First-principles data

Crystal, Symmetry, Method, Remark, Result
RbUGeO5, C2/c, r2SCAN+U, -, total magnetic moment 0.00 μB/formula unit
CrCu₂O₄, C2/c, vdW-DF-cx, "doubtful: the cells may be in different spin or electronic states, so their differences needn't come from the stated change; another spin order may be lower", total magnetic moment 0.96 μB/formula unit
Cs2LiCrF6, P-3m1, AM05, -, magnetic moment 3.0 μB/formula unit
BiPtEr, F4̄3m, GGA-PBE, another spin order may be lower, magnetic moment 2.73 μB per formula unit
HgAg₂Mg₃, P3̄m1, r2SCAN+rVV10, -, magnetic moment 0.00 μB per formula unit
TiHfBC, Cmcm, r²SCAN, -, net magnetic moment 0.00 μB/formula unit
Ru₆ThY₂, C2/c, r²SCAN, -, net magnetic moment 0.00 μB/formula unit
CaLa7Ta8O8N16, P1, HSE, -, net magnetic moment per formula unit 0.00 μB
Al₅As₄P, C2, r2SCAN+rVV10, -, total spin moment per formula unit 0.00 μB
AgNO3, R3c, HSE06+D3, -, total spin moment 0.00 μB per formula unit
CuCoMn₂Y₂Ge₄, C222, HSE, another spin order may be lower, net magnetic moment per formula unit 9.64 μB
BiSi₂B₃O₁₀, C2, r²SCAN, -, total magnetic moment per formula unit 0.00 μB